Computed values

| formula | space group | functional | volume of the conventional unit cell (Z = 4) [Å³] |
|---|---|---|---|
| MgPtGa | F4̄3m | r²SCAN | 222.0 |